crystal	symmetry	theory	300 K lattice thermal conductivity (LTC) along a from the Peierls–Boltzmann equation using HSE06 [W/m·K]	HSE06 phonon thermal conductivity in the b direction at room temperature from Boltzmann transport theory [W/m·K]	lattice thermal cond. κ_latt ∥ c (T = 300 K, HSE06, Boltzmann eq.) [W/m·K]	phonon mean-free-path at a normalised accumulated thermal conductivity of 0.5 at room temperature (Peierls–Boltzmann equation, HSE06) [nm]	Tr(κL)/3 of the isotope-pure crystal at room temperature from the phonon Boltzmann equation with HSE06 [W/m·K]	HSE06-BTE ratio of four-phonon to total scattering for heat-conducting modes at room temperature [%]
Pb2B2O5	P1, No. 1	HSE06	1.06	1.02	1.44	28.6	1.19	14.8